First-principles data

Compound, Space group, Case, Method, Result
F10NaTi3, Fdd2, -, r2SCAN+U, saturation magnetization 0.17 T
Mg3Cu2Ga4, C2/m, -, r²SCAN, "plasma frequency 6.13 eV; rms Fermi velocity ⟨v_F²⟩^(1/2) 9.21 ×10⁵ m/s; λ × ρ0 12.7 ×10⁻¹⁶ Ω m²; ωp,min 5.28 eV; maximum plasma energy ħω_p 6.73 eV; ρ0λ along the best axis 10.7 ×10⁻¹⁶ Ω m²"
Ti6CN5, C2/m, (10-1) surface, r²SCAN, γ_surf 1.6 J/m2
BiSi2Y5, I4/mcm, -, r²SCAN, "per-atom electron population of the occupied Y(4d) states 2.1; yttrium 4d band centre (filled states only, Fermi level at zero) -1.84 eV; per-atom electron population of the occupied Si(3p) states 3.2; silicon 3p band centre (filled states only, Fermi level at zero) -2.24 eV; per-atom electron population of the occupied Bi(6s) states 1.6; bismuth 6s band centre (filled states only, Fermi level at zero) -11.47 eV"
AsMn3, Pm-3n, -, SevenNet-0 (machine-learned potential), formation energy from the elements -0.1 eV per atom
Ca2Ga3Mn, P63/mmc, -, r²SCAN, volume per atom 20 Å3/atom
F6NaNiSc, P-31c, -, HSE06, theoretical Eg^dir 6.60 eV
IrPtSi4Y2, Amm2, -, r²SCAN, bulk modulus B0 140 GPa
Cu3(SeO3)2Cl2, P-1, -, r²SCAN, C11 155 GPa; C12 25.4 GPa; C13 34.9 GPa; C22 36.0 GPa; C23 18.3 GPa; C33 75.1 GPa
ErKSe2, R-3m, -, r2SCAN+rVV10, in-plane (ab) hole effective mass 0.49 m₀; mh* (∥ c) 3.0 m₀
SrPtAl, P4/nmm, -, r²SCAN, principal component of the electric field gradient at the strontium site 1.99 ×10²¹ V/m²; (Vxx − Vyy)/Vzz at the Sr site 0.00; absolute value of eQV_zz/h at the strontium nucleus 14.6 MHz; highest NQR transition frequency for Sr 2.44 MHz; principal component of the electric field gradient at the aluminum site -0.43 ×10²¹ V/m²; (Vxx − Vyy)/Vzz at the Al site 0.00
Mg9In2Bi, P4/mmm, -, r²SCAN, average Bader volume of Mg 11.6 Å³; average Bader volume of In 57.7 Å³; average Bader volume of Bi 53.9 Å³
K2TlGaF6, R-3, -, r²SCAN, per-atom electron population of the occupied Ga(4s) states 0.4; occupied Ga 4s band centre relative to the VBM -5.82 eV; per-atom electron population of the occupied Ga(4p) states 0.6; occupied Ga 4p band centre relative to the VBM -3.81 eV; per-atom electron population of the occupied F(2p) states 5.7; occupied F 2p band centre relative to the VBM -2.48 eV
CoHf3N, Cmcm, -, r²SCAN, D(EF) 0.35 per eV per atom
ThCu2P2, P-3m1, at 600 K, r²SCAN, third-order anharmonic force in classically sampled thermal configurations as a percent of the harmonic force 26; 100 × τ_4ph⁻¹/τ_total⁻¹ for heat-carrying modes 44; coherence contribution to lattice thermal conductivity in percent 4
Sc3SnZn2, Cmmm, -, r²SCAN, unscreened Drude plasma frequency ħω_p 3.12 eV; unscreened plasma energy (minimum over polarisation directions) 2.23 eV; position of the lowest plasmon resonance 13.77 eV; localized surface plasmon resonance quality factor −ε1/ε2 at 633 nm 0.02; solar energy absorption of an opaque layer 46 %; fraction of daylight transmitted by a 10-nm-thick film 24 %